Mo4AuGeC2 (P-6m2, hexagonal); SevenNet-0 (machine-learned potential); shear modulus (VRH average) 59.16 GPa; Young's modulus E in the Hill approximation 157.9 GPa; stiffness matrix element C11 238.7 GPa; stiffness matrix element C12 114.2 GPa; stiffness matrix element C13 118.3 GPa; stiffness matrix element C33 256.8 GPa
SrCr5Se8 (Cm, monoclinic); r2SCAN; spontaneous magnetization 0.61 T; degree of spin polarisation at the Fermi energy 100 %
AgCrTe2 (R3m, rhombohedral); GW (G0W0@HSE06); theoretical smallest direct gap 1.43 eV; theoretical SOC-corrected band gap 0.46 eV; Z factor at the valence band edge 0.78; QP weight at the CBM 0.72
BaSn3O4 (P-62c); MACE-MPA-0 (machine-learned potential); heat of formation -1.82 eV atom⁻¹